Calculated properties

| crystal | space group | method | result |
|---|---|---|---|
| Cu2InS4Sr | I-42m, No. 121 | r²SCAN | field gradient Vzz (Sr) -1.00 ×10²¹ V/m²; field gradient's asymmetry (Sr) 0.00; quadrupole coupling size (Sr) 7.38 MHz; highest NQR line (Sr) 1.23 MHz; field gradient Vzz (Cu) 2.92 ×10²¹ V/m²; field gradient's asymmetry (Cu) 0.00 |
| CSe3Te3Y8 | R-3m, No. 166 | r²SCAN+rVV10 | field gradient Vzz (C) 0.01 ×10²¹ V/m²; field gradient Vzz (Te) 5.54 ×10²¹ V/m²; field gradient's asymmetry (Te) 0.00; field gradient Vzz (Se) 2.03 ×10²¹ V/m²; field gradient's asymmetry (Se) 0.58 |
| MgMn2O6W | P21/c, No. 14 | r²SCAN+U | field gradient Vzz (Mg) -0.72 ×10²¹ V/m²; field gradient's asymmetry (Mg) 1; quadrupole coupling size (Mg) 3.47 MHz; highest NQR line (Mg) 0.919 MHz; field gradient Vzz (Mn) -3.74 ×10²¹ V/m²; field gradient's asymmetry (Mn) 0.29 |
| NbSbSn | Fmmm, No. 69 | r²SCAN | field gradient Vzz (Sb) -17.9 ×10²¹ V/m²; field gradient's asymmetry (Sb) 0.55; quadrupole coupling size (Sb) 236 MHz; highest NQR line (Sb) 67.1 MHz |